First-principles data

Compound	Space group	Theory	Result
PF4Br	No. 129	LDA	conventional cell volume (Z = 2) 179.6 Å³
Pt3TeO6	No. 146	PBEsol	volume of the conventional unit cell (hexagonal axes, 30 atoms) 387.9 Å³
Sn2BiSbTe5	No. 8	PBEsol	unit cell volume (18 atoms) 594.0 Å³
BaSrNiWO6	No. 216	r²SCAN+U+rVV10	unit cell volume 506.0 Å³; number of atoms in the cell 40
Pr2AlNiO6	No. 148	PET-OMat-S (machine-learned potential)	unit cell volume (hexagonal axes, Z = 3) 341.7 Å³
LaAuSeTe	No. 166	mBEEF	unit cell volume (hexagonal axes) 758.4 Å³; number of formula units Z 6
PaTaO5	No. 28	r2SCAN	conventional cell volume 200.6 Å³; number of formula units Z 2
In2Al2AsSb3	No. 25	r2SCAN	conventional cell volume 243.5 Å³; number of formula units Z 1; volume per atom 30.44 Å³
La3Rh2	No. 167	r2SCAN	cell volume (hexagonal axes, 30 atoms) 882.9 Å³; volume per atom 29.43 Å³
In2S	No. 164	PBEsol	cell volume V 163.9 Å³; number of atoms in the cell 6; volume per atom 27.32 Å³
Fe3Ga	No. 223	PBEsol	cell volume V (8 atoms) 92.72 Å³
LaNiRh2Ga4	R-3m	r2SCAN	unit cell volume (hexagonal axes, Z = 3) 407.0 Å³
ZrMnIrGe	No. 216	MACE-MPA-0+D3(BJ) (machine-learned potential)	unit cell volume 245.7 Å³; number of atoms in the cell 16
Ba2CaTeO6	No. 87	PET-OMAD-S+D3(BJ) (machine-learned potential)	volume of the conventional unit cell (20 atoms) 293.6 Å³
cubic double perovskite Ba2YRuO6	-	r²SCAN+rVV10	cell volume (40 atoms) 577.2 Å³; volume per atom 14.43 Å³
Ti2As2TeSe	No. 44	r²SCAN+SOC	volume of the unit cell 230.6 Å³; number of atoms in the cell 12